Simulation summary

Compound; Space group; Theory; Reflectance (λ = 450 nm) [%]; Reflectance (λ = 550 nm) [%]; Reflectance (λ = 633 nm) [%]; Reflectance (λ = 650 nm) [%]
SrNi2Si; Pmmn, #59; r2SCAN; 46; 54; 58; 59
cubic Laves phase NpOs2; -; r2SCAN; 59; 63; 66; 66